formula; space group; case; method; binding energy of a single interstitial C atom [eV]; ΔV on adding one C atom [Å3]; ΔM_tot of the cell on adding one C atom [μB]
nickel boride Ni4B3; Pnma; C_{i} defect; GGA-PBEsol; -2.77; 8.4; 0.00
Co9Si4B2; I-42m; C_{i} defect; r²SCAN; -2.08; 5.3; 1.33